Calculated properties

Calculations on InN [P42/mnm] with HSE06 yield a unit-cell volume (Z = 4) of 129.6 Å³. With r²SCAN+rVV10, we obtain for Zn3In [Cmcm] a unit-cell volume of 276.3 Å³, a number of formula units Z of 4 and a volume per atom of 17.27 Å³. Calculations on monoclinic Cd2Hf3O8 [C2/m] with PBEsol yield a unit-cell volume of 358.0 Å³ and a number of atoms in the cell of 26. Calculations on zinc-blende GaP [F-43m] with HSE06 yield a unit-cell volume of 163.4 Å³ and a number of formula units Z of 4. With r2SCAN, we obtain for monoclinic Cs3HSe2O8 [C2/c] a unit-cell volume of 1107 Å³ and a number of atoms in the cell of 56. Calculations on Nb2Mo3 [C2/m] with PBE yield a unit-cell volume of 165.9 Å³ and a number of atoms in the cell of 10. With r²SCAN+U, we obtain for NdMnReO6 [Pc] a unit-cell volume (18 atoms) of 237.8 Å³. With optB86b-vdW, we obtain for Sn2S [Cmcm] a unit-cell volume (12 atoms) of 360.7 Å³ and a volume per atom of 30.06 Å³. With r2SCAN, we obtain for tetragonal RuIr2Zn9 [I4/mmm] a unit-cell volume of 649.0 Å³ and a number of formula units Z of 4. With r2SCAN, we obtain for monoclinic Hf2NbC2 [C2/c] a unit-cell volume (20 atoms) of 287.6 Å³. With mBEEF, we obtain for tetragonal Li3NiO2 [P42/mnm] a unit-cell volume (12 atoms) of 126.2 Å³. Calculations on orthorhombic Sb3N5 [Imm2] with PBE yield a unit-cell volume of 227.4 Å³ and a number of atoms in the cell of 16. Calculations on monoclinic Y2H2Te3Se [Pm] with HSE06+D3 yield a unit-cell volume of 231.6 Å³ and a number of formula units Z of 1. Calculations on Nb4CN3 [P3m1] with r2SCAN yield a unit-cell volume (Z = 2) of 177.0 Å³. With r2SCAN, we obtain for cubic Th3Ni3Ge4 [I-43d] a unit-cell volume (40 atoms) of 792.0 Å³ and a volume per atom of 19.80 Å³. Calculations on orthorhombic NbNiPd [Imm2] with r2SCAN yield a unit-cell volume (6 atoms) of 85.68 Å³. Calculations on hexagonal CsCaP [P-62m] with optB88-vdW yield a unit-cell volume of 293.3 Å³ and a number of atoms in the cell of 9. With r2SCAN, we obtain for tetragonal Ga4GeSiTe2 [P-42c] a unit-cell volume of 418.1 Å³ and a number of formula units Z of 2. Calculations on tetragonal MgZr2Au3 [P4/mmm] with PBEsol yield a unit-cell volume of 110.1 Å³ and a number of formula units Z of 1. With r2SCAN, we obtain for hexagonal RbBaGdH6 [P-62c] a unit-cell volume (Z = 2) of 277.4 Å³ and a volume per atom of 15.41 Å³. Calculations on Heusler Co2FeSi with AM05 yield a unit-cell volume of 169.9 Å³ and a number of atoms in the cell of 16. With r2SCAN, we obtain for rhombohedral Sc6C3N2 [R-3m] a unit-cell volume (hexagonal axes) of 505.1 Å³, a number of atoms in the cell of 33 and a volume per atom of 15.31 Å³. Calculations on BaAuIn3 [I4mm] with HSE06 yield a unit-cell volume of 279.8 Å³, a number of atoms in the cell of 10 and a volume per atom of 27.98 Å³. With r²SCAN+rVV10, we obtain for monoclinic Pd2VTe6 [C2/m] a unit-cell volume of 458.8 Å³ and a number of formula units Z of 2.